Computed values

Zr5AgSb3 (P63/mcm) by DFT-r2SCAN -> Cv (T = 50 K) 73.8 J/(mol K), Cv (T = 100 K) 157.5 J/(mol K), Cv (T = 200 K) 204.3 J/(mol K), Cv (T = 298 K) 215.1 J/(mol K), Cv (T = 600 K) 222.3 J/(mol K), Cv (T = 1000 K) 223.2 J/(mol K)
MgNi2Ga2 (P-3m1) by DFT-r2SCAN -> energy above the ground-state hull 71 meV/atom, cohesive energy 3.66 eV per atom, total DOS at the Fermi energy 0.43 per eV per atom, Sommerfeld parameter γ from the bare DOS at E_F 5.05 mJ/(mol K²), density 6.51 g/cm³
tetragonal Zr₂TiAgN (P4/mmm, No. 123) by DFT-r2SCAN -> energy above the ground-state hull 52 meV/atom, cohesive energy 5.60 eV per atom, total DOS at the Fermi energy 0.44 per eV per atom, Sommerfeld parameter γ from the bare DOS at E_F 5.15 mJ/(mol K²), density 7.04 g/cm³
tetragonal Ir₂RhZn (I4̄m2, No. 119) by PBEsol+DMFT -> electronic heat capacity coefficient 5.724 mJ/(mol K²)
rhombohedral Rh₂S₃ (R3̄c, No. 167) by DFT-r2SCAN -> Cv (T = 50 K) 13.5 J/(mol K), Cv (T = 100 K) 45.5 J/(mol K), Cv (T = 200 K) 90.0 J/(mol K), Cv (T = 298 K) 106.5 J/(mol K), Cv (T = 600 K) 120.0 J/(mol K), Cv (T = 1000 K) 123.0 J/(mol K)
rock-salt TiN by DFT-r2SCAN -> coefficient of linear expansion at room temperature averaged over the three principal axes 6.564 ppm/K, Grüneisen constant γ at room temperature 1.799, C_p(300 K) 37.52 J/(mol K), third-law entropy at 298.15 K 29.98 J/(mol K); vs measured: linear thermal expansion coefficient 9.5 10⁻⁶/K (298 to 573 K), heat capacity 37.07 J/(mol K) (rock-salt, 298 K), standard entropy 30.33 J/(mol K) (osbornite, 298.15 K)
orthorhombic CaLa₃Al₂ (Pmc2₁, No. 26) by DFT-r2SCAN -> energy above the ground-state hull 30 meV/atom, cohesive energy 3.81 eV per atom, total DOS at the Fermi energy 0.93 per eV per atom, Sommerfeld parameter γ from the bare DOS at E_F 13.14 mJ/(mol K²), density 4.62 g/cm³
K3LiIr2O9 (P63/mmc) by DFT-r2SCAN -> energy above the ground-state hull 0.0 meV/atom, cohesive energy 4.17 eV per atom, total DOS at the Fermi energy 0.50 per eV per atom, Sommerfeld parameter γ from the bare DOS at E_F 17.8 mJ/(mol K²), density 5.37 g/cm³, formation energy E_f calculated with spin–orbit coupling (SOC) -1.255 eV per atom
orthorhombic Ti₃MoIr (Cmcm, No. 63) by DFT-r2SCAN -> energy above the ground-state hull 0.0 meV/atom, cohesive energy 5.92 eV per atom, total DOS at the Fermi energy 0.35 per eV per atom, Sommerfeld parameter γ from the bare DOS at E_F 4.15 mJ/(mol K²), density 9.19 g/cm³, formation energy E_f calculated with spin–orbit coupling (SOC) -0.564 eV per atom
CoNi3 (I4/mmm) by PBEsol+DMFT -> electronic heat capacity coefficient 101.60 mJ/(mol K²)
monoclinic Fe₂MoTe₆ (C2/m, No. 12) by PBEsol+DMFT -> electronic heat capacity coefficient 12.834 mJ/(mol K²)
orthorhombic GdCo₂B₆ (Immm, No. 71) by r2SCAN+DMFT at 600 K with a fixed double counting -> magnetic-ion contribution to the states at the poorer edge of the DMFT gap (0 if there is no gap or a wide band sets it) 0.00 %, electronic heat capacity coefficient by DMFT 6.66 mJ/(mol K²)
tetragonal ScVRh₄Ga₂ (P4/mmm, No. 123) by DFT-r2SCAN -> energy above the ground-state hull 20 meV/atom, cohesive energy 5.33 eV per atom, total DOS at the Fermi energy 0.53 per eV per atom, Sommerfeld parameter γ from the bare DOS at E_F 10.00 mJ/(mol K²), density 9.43 g/cm³
zinc-blende ZnS by DFT-r2SCAN -> Cv (T = 50 K) 11.6 J/(mol K), Cv (T = 100 K) 25.4 J/(mol K), Cv (T = 200 K) 40.0 J/(mol K), Cv (T = 298 K) 45.0 J/(mol K), Cv (T = 600 K) 48.6 J/(mol K), Cv (T = 1000 K) 49.4 J/(mol K); vs measured: heat capacity 45.8 J/(mol K) (sphalerite, 298 K)
TiNi14Zn (P4/mmm) by DFT-r2SCAN -> energy above the ground-state hull 38 meV/atom, cohesive energy 4.57 eV per atom, total DOS at the Fermi energy 1.07 per eV per atom, Sommerfeld parameter γ from the bare DOS at E_F 40.3 mJ/(mol K²), density 8.91 g/cm³
Sr4Ge5Si2 (P2/m) by DFT-r2SCAN -> energy above the ground-state hull 56 meV/atom, cohesive energy 3.77 eV per atom, total DOS at the Fermi energy 0.44 per eV per atom, Sommerfeld parameter γ from the bare DOS at E_F 11.3 mJ/(mol K²), density 4.60 g/cm³
orthorhombic MoWO₅ (Amm2, No. 38) by PBEsol+DMFT -> electronic heat capacity coefficient 8.911 mJ/(mol K²)
cubic RhPTe (P2₁3, No. 198) by DFT-PBEsol -> lowest Γ-point phonon frequency excluding acoustic modes (imaginary reported as negative) 109.6 cm⁻¹, coefficient of linear expansion at room temperature averaged over the three principal axes 6.489 ppm/K, Grüneisen constant γ at room temperature 1.438, C_p(300 K) 67.71 J/(mol K), third-law entropy at 298.15 K 79.68 J/(mol K), Δn (n_e − n_o) 0.000
orthorhombic ZrAu₃ (Pmmn, No. 59) by DFT-r2SCAN -> 50 K vibrational entropy 30.8 J/(mol K), 100 K vibrational entropy 78.4 J/(mol K), 200 K vibrational entropy 140.4 J/(mol K), 298 K vibrational entropy 178.8 J/(mol K), 600 K vibrational entropy 247.6 J/(mol K), 1000 K vibrational entropy 298.4 J/(mol K)
trigonal Nb₃S₂Te₄ (P3m1, No. 156) by PBEsol+DMFT -> electronic heat capacity coefficient 33.309 mJ/(mol K²)
Ba2Zn7In (P-4m2) by DFT-r2SCAN -> energy above the ground-state hull 83 meV/atom, cohesive energy 1.91 eV per atom, total DOS at the Fermi energy 0.70 per eV per atom, Sommerfeld parameter γ from the bare DOS at E_F 16.6 mJ/(mol K²), density 6.17 g/cm³
monoclinic Pd₂Ag₃Au₂ (C2/m, No. 12) by DFT-r2SCAN -> energy above the ground-state hull 3 meV/atom, cohesive energy 3.49 eV per atom, total DOS at the Fermi energy 0.29 per eV per atom, Sommerfeld parameter γ from the bare DOS at E_F 4.69 mJ/(mol K²), density 13.31 g/cm³, formation energy E_f calculated with spin–orbit coupling (SOC) -0.113 eV per atom
amorphous WTaSiB (atomic ratio W:Ta:Si:B = 50:5:8:37) by DFT-r2SCAN (remark: a learned potential made the glass) -> phonon contribution to the entropy at room temperature 2.98 k_B per atom, zero-point energy 58.0 meV/atom
rhombohedral K₄TlNp₃Se₈ (R3̄m, No. 166) by r2SCAN+rVV10 -> energy above the ground-state hull 23 meV/atom, cohesive energy 4.20 eV per atom, total DOS at the Fermi energy 0.29 per eV per atom, Sommerfeld parameter γ from the bare DOS at E_F 10.9 mJ/(mol K²), density 5.85 g/cm³, formation energy E_f calculated with spin–orbit coupling (SOC) -1.497 eV per atom
tetragonal ThRh₄B₄ (P4₂/nmc, No. 137) by DFT-r2SCAN -> energy above the ground-state hull 46 meV/atom, cohesive energy 6.46 eV per atom, total DOS at the Fermi energy 0.35 per eV per atom, Sommerfeld parameter γ from the bare DOS at E_F 7.38 mJ/(mol K²), density 10.51 g/cm³, formation energy E_f calculated with spin–orbit coupling (SOC) -0.630 eV per atom
monoclinic Mn₂Al₉ (P2₁/c, No. 14) by DFT-r2SCAN -> energy above the ground-state hull 97 meV/atom, cohesive energy 3.60 eV per atom, total DOS at the Fermi energy 0.44 per eV per atom, Sommerfeld parameter γ from the bare DOS at E_F 11.4 mJ/(mol K²), density 3.46 g/cm³
orthorhombic BaCrN₃ (Cmcm, No. 63) by DFT-r2SCAN -> energy above the ground-state hull 61 meV/atom, cohesive energy 4.73 eV per atom, total DOS at the Fermi energy 0.10 per eV per atom, Sommerfeld parameter γ from the bare DOS at E_F 1.15 mJ/(mol K²), density 5.05 g/cm³
monoclinic La₄N₂Te₂Se (C2/m, No. 12) by r2SCAN+rVV10 -> Cv (T = 50 K) 86.4 J/(mol K), Cv (T = 100 K) 146.7 J/(mol K), Cv (T = 200 K) 189.9 J/(mol K), Cv (T = 298 K) 206.1 J/(mol K), Cv (T = 600 K) 219.6 J/(mol K), Cv (T = 1000 K) 222.3 J/(mol K)
tetragonal MgRu₂Ge₂ (P4/mbm, No. 127) by DFT-r2SCAN -> energy above the ground-state hull 79 meV/atom, cohesive energy 4.66 eV per atom, total DOS at the Fermi energy 0.35 per eV per atom, Sommerfeld parameter γ from the bare DOS at E_F 4.10 mJ/(mol K²), density 8.31 g/cm³
trigonal HfZr₃Re₆Zn₂ (P3m1, No. 156) by r2SCAN, quasi-harmonic to first order, at constant pressure, with the electrons' part, if any -> heat capacity at constant pressure at room temperature (r2SCAN) 290 J/(mol K)
cubic Fe (Fm3̄m, No. 225), under uniaxial strain of +0.5% in the [111] direction by PBEsol+DMFT -> electronic heat capacity coefficient 7.281 mJ/(mol K²); vs measured: unstrained Fe (α, Im-3m): Sommerfeld coefficient 5.02 mJ/(mol K²) (low-temperature heat capacity)
tetragonal Mg₃TiAu₁₂ (P4/mmm, No. 123) by DFT-r2SCAN -> energy above the ground-state hull 70 meV/atom, cohesive energy 3.51 eV per atom, total DOS at the Fermi energy 0.45 per eV per atom, Sommerfeld parameter γ from the bare DOS at E_F 17.0 mJ/(mol K²), density 14.86 g/cm³, formation energy E_f calculated with spin–orbit coupling (SOC) -0.344 eV per atom